At the r2SCAN meta-GGA level, Zr4Ni3Cu (#25) shows a 4d-projected electron count per Zr site in the occupied bands of 3.2, a zirconium 4d band centre (filled states only, Fermi level at zero) of -2.20 eV, a 3d-projected electron count per Ni site in the occupied bands of 8.8, a nickel 3d band centre (filled states only, Fermi level at zero) of -2.43 eV, a 3d-projected electron count per Cu site in the occupied bands of 9.6 and a copper 3d band centre (filled states only, Fermi level at zero) of -3.89 eV.